Computed values

Br4 I2 In1 Mg1 Tl1 (space group C2, #5)
functional: r2SCAN
volume of the conventional unit cell (Z = 2): 653.5 Å³
volume per atom: 36.31 Å³

Bi2 Ca1 La2 (space group P4/mbm, #127)
functional: r2SCAN
volume of the conventional unit cell: 343.2 Å³
number of formula units Z: 2

S1 Zr1 (space group F-43m, #216)
functional: r2SCAN
volume of the conventional unit cell (8 atoms): 187.7 Å³

Au1 Co2 Cu1 Pt4 (space group P4mm, #99)
functional: PBEsol
volume of the conventional unit cell: 110.4 Å³
number of formula units Z: 1
volume per atom: 13.80 Å³

face-centered tetragonal In
functional: WC
volume of the conventional unit cell: 51.51 Å³
number of atoms in the cell: 2

Se2 Si1 (space group C2221, #20)
functional: PBEsol+D3(BJ)
volume of the conventional unit cell (Z = 8): 623.4 Å³

As1 Fe1 O4 (space group P-1, #2)
functional: r2SCAN+U
volume of the conventional unit cell (Z = 2): 161.4 Å³
volume per atom: 13.45 Å³

ordered Al0.75Ga0.25P (space group P-43m, #215)
functional: rSCAN
volume of the conventional unit cell (8 atoms): 163.1 Å³
volume per atom: 20.38 Å³

Li7Co2O7 (space group P-31m)
functional: r2SCAN
volume of the conventional unit cell: 143.7 Å³
number of atoms in the cell: 16

Ge2Bi3SbTe8 (space group Pm)
functional: rev-vdW-DF2
volume of the conventional unit cell (14 atoms): 450.9 Å³

Li2PtGa (space group P42/mmc)
functional: r2SCAN
volume of the conventional unit cell (Z = 2): 109.6 Å³
volume per atom: 13.70 Å³

Cd2 Mg1 Se2 Te1 (space group P3m1, #156)
functional: PET-OMAD-S (machine-learned potential)
volume of the conventional unit cell (6 atoms): 177.8 Å³
volume per atom: 29.63 Å³

Li1 Mg1 Ni1 Y2 (space group Cmmm, #65)
functional: optB86b-vdW
volume of the conventional unit cell: 455.5 Å³
number of atoms in the cell: 20

Ta2SiGe (space group Cmmm)
functional: r2SCAN
volume of the conventional unit cell: 129.0 Å³
number of formula units Z: 2

Ge1 Sb2 Se4 (space group R3m, #160)
functional: LDA
volume of the conventional unit cell (hexagonal axes): 524.6 Å³
number of atoms in the cell: 21

Bi1 O5 Y2 (space group P-1, #2)
functional: r2SCAN+rVV10
volume of the conventional unit cell (Z = 4): 459.8 Å³

Sn2Ge2Te7Se (space group P1)
functional: PET-MAD-S 1.6 (machine-learned potential)
volume of the conventional unit cell: 428.8 Å³
number of atoms in the cell: 12

Cd2 Pb1 Se4 Sn1 (space group Pmmm, #47)
functional: LDA
volume of the conventional unit cell (Z = 1): 194.1 Å³

ordered KCl0.5Br0.5 (space group R-3m, #166)
functional: CHGNet 0.3.0+D3(BJ) (machine-learned potential)
volume of the conventional unit cell (hexagonal axes, 12 atoms): 394.6 Å³

Ag2 Ca1 Cu1 F8 (space group I-4, #82)
functional: r2SCAN
volume of the conventional unit cell (24 atoms): 302.4 Å³

Cu1 Ge3 Ni1 O8 (space group Cm, #8)
functional: PET-OMat-S (machine-learned potential)
volume of the conventional unit cell: 278.5 Å³
number of atoms in the cell: 26
volume per atom: 10.71 Å³

Mg6 Se1 Te5 (space group C2/m, #12)
functional: r2SCAN
volume of the conventional unit cell: 608.2 Å³
number of atoms in the cell: 24

Cr1 Mo1 Pt6 (space group P4/mmm, #123)
functional: SevenNet-l3i5 (machine-learned potential)
volume of the conventional unit cell (Z = 1): 123.3 Å³
volume per atom: 15.41 Å³

Be2 Se5 Sn1 Zn2 (space group Imm2, #44)
functional: optB88-vdW
volume of the conventional unit cell (Z = 2): 453.1 Å³
volume per atom: 22.65 Å³

Co1 F6 Zn2 (space group R-3m, #166)
functional: r2SCAN+U
volume of the conventional unit cell (hexagonal axes, Z = 3): 329.4 Å³

Ag1 In5 Ni3 (space group I-4m2, #119)
functional: r2SCAN
volume of the conventional unit cell (18 atoms): 345.0 Å³

C1 Ge6 Sn1 (space group R3m, #160)
functional: PBEsol
volume of the conventional unit cell (hexagonal axes, Z = 3): 505.3 Å³

ordered Hg0.4Zn0.6Se0.8Te0.2 (space group R3m, #160)
functional: SevenNet-l3i5 (machine-learned potential)
volume of the conventional unit cell (hexagonal axes): 829.0 Å³
number of atoms in the cell: 30
volume per atom: 27.63 Å³

Mg1 Pb4 S2 Se3 (space group P1, #1)
functional: PET-MAD-S 1.6 (machine-learned potential)
volume of the conventional unit cell: 270.4 Å³
number of formula units Z: 1
volume per atom: 27.04 Å³

Na2Pd3 (space group C2/m)
functional: HSE06
volume of the conventional unit cell (Z = 2): 206.1 Å³

B5 Ni12 Si1 (space group Immm, #71)
functional: r2SCAN
volume of the conventional unit cell (Z = 2): 325.1 Å³

Cd8 Cu3 Pt1 (space group Pm-3m, #221)
functional: PBEsol
volume of the conventional unit cell (12 atoms): 238.8 Å³